Crystal	Symmetry	Case	Functional	Result
SnS0.9Te0.1	Pnma	random alloy	r2SCAN+rVV10	mean first-shell distance R for Sn–S pairs 2.64 angstrom; mean first-shell distance R for Sn–Te pairs 2.93 angstrom
zincblende AlSb	-	applied [110]–[001] shear of +2.25%	r2SCAN meta-GGA	lowest optical-branch frequency at the BZ center (negative for an imaginary mode) 311.3 cm^-1
TaNbCu3Ag3	P4mm	-	r2SCAN meta-GGA	average volume per atom 15.1 Å³/atom
Ca₂Lu₂Sn₂O	No. 139	-	r2SCAN meta-GGA	electron occupation of the 5d subshell per lutetium atom 1.9; centroid of the occupied Lu 5d PDOS (EF = 0) -3.40 eV; electron occupation of the 4f subshell per lutetium atom 14; centroid of the occupied Lu 4f PDOS (EF = 0) -5.44 eV; electron occupation of the 5s subshell per tin atom 1.5; centroid of the occupied Sn 5s PDOS (EF = 0) -7.37 eV